Computed values

PtZr3 (Pm-3n) by HSE → lowest optical phonon at the zone centre (negative if imaginary) 94.61 cm⁻¹
Hg3Te2F2 (I2_13) by GGA-PBEsol → lowest optical phonon at the zone centre (negative if imaginary) 14.59 cm⁻¹, mean electronic relative permittivity 8.560, long-wavelength refractive index (mean over directions) 2.926, birefringence (extraordinary less ordinary index) 0.000
SrCa2Ga4 (Immm) by r²SCAN → lowest optical phonon at the zone centre (negative if imaginary) 70.53 cm⁻¹
AgRh2MgB (P4/mmm) by HSE → lowest optical phonon at the zone centre (negative if imaginary) 80.91 cm⁻¹